Calculated properties

c-Si; DFT (LDA); unit-cell volume (8 atoms): 156.6 Å³
Pb2OSe in I-42d, no. 122; WC; cell volume: 466.7 Å³; number of formula units Z: 4
InGa2AlP4 in Pm, no. 6; DFT (LDA); unit cell volume (8 atoms): 167.8 Å³
1T-TiS2 in P-3m1, no. 164; r2SCAN+rVV10; unit cell volume: 57.73 Å³; number of atoms in the cell: 3; volume per atom: 19.24 Å³
CrCu3Au12 in P4/mmm, no. 123; DFT-r2SCAN; unit cell volume (Z = 1): 261.6 Å³
Sr3ZrHf2O9 in P4/mmm, no. 123; DFT-PBEsol; volume of the unit cell: 208.9 Å³; number of atoms in the cell: 15
HgMo2Te4 in P-3m1, no. 164; r2SCAN+rVV10; conventional cell volume (Z = 1): 187.1 Å³
CdO in P63/m, no. 176; DFT-r2SCAN; conventional cell volume: 235.9 Å³; number of formula units Z: 6